Calculated properties

We ran r2SCAN+U+rVV10 on FeKBr3 (Pnma, No. 62) (300 K) and found that its phonon thermal conductivity along the a axis is 0.70 W/mK, its lattice contribution to the b-axis thermal conductivity is 1.5 W/mK and its κ$_{lat}$ (c axis) is 0.63 W/mK. We ran TASK on Al$_4$SnSiTe$_2$ (I$\bar{4}$, No. 82) and found that its average electron effective mass is 0.34 m0. We ran r2SCAN+rVV10 on the La-In-Bi compound LaInBi$_2$ (P4/mmm, No. 123) and found that its spectral width of the indefinite-permittivity range is 0.00 eV and its mean ε2 over 800–2500 nm (interband only, no Drude term) is 41. When the Sc-Co-Ni compound Sc$_6$Co$_5$Ni (Cmmm, No. 65) is calculated with DFT (r2SCAN), the ρλ along the worst axis is 16.0 ×10⁻¹⁶ Ω m² and the charge-current spin polarization P$_j$ is 60 %. When RbBa2TaO5 (Immm) is calculated with SevenNet-l3i5+D3(BJ) (machine-learned potential), the formation energy from the elements is -2.74 eV/atom. When the La-Co-In-Sn compound La$_3$CoIn$_3$Sn$_2$ (P$\bar{6}$2m, No. 189) is calculated with DFT (r2SCAN), the electric field gradient V$_{zz}$ at La is -3.83 ×10²¹ V/m², the quadrupole asymmetry parameter for lanthanum is 0.48, the unsigned quadrupole coupling constant (QCC) of La is 19.1 MHz, the highest-frequency La NQR line is 4.00 MHz, the electric field gradient V$_{zz}$ at Co is 7.07 ×10²¹ V/m² and the quadrupole asymmetry parameter for cobalt is 0.00. We ran DFT (r2SCAN) on germanium dioxide (GeO$_2$) (I$\bar{4}$2d, No. 122) and found that its ratio of bulk modulus to shear modulus is 1.48, its speed of sound (longitudinal) is 3.85 km s⁻¹, its transverse speed of sound is 2.30 km s⁻¹, its mean sound velocity v$_m$ is 2.54 km s⁻¹, its Debye temperature θ$_D$ is 300 K and its minimal lattice thermal conductivity (k$_{min}$) is 0.74 W/mK. Experiment gives GeO2 (rutile, P42/mnm) a longitudinal speed of sound of 8.56 km/s (298 K) and a transverse speed of sound of 4.9 km/s (298 K). Experiment gives GeO2 (tetragonal, P42/mnm) a Debye temperature of 870 K. When the aluminum chromium selenide AlCrSe$_3$ (Cmc2$_1$, No. 36) is calculated with r2SCAN+rVV10, the electron effective mass parallel to the layers is 0.84 m0, the electron DOS mass m$_{de}$ is 0.90 m0, the electron effective density of states (Nc) at room temperature is 2.1e+19 cm⁻³, the CB1–CB2 separation within the CBM spin channel is 0.17 eV, the ΔE from CBM to opposite-spin CBM is 1.09 eV and the effective mass of holes is 1.4 m0.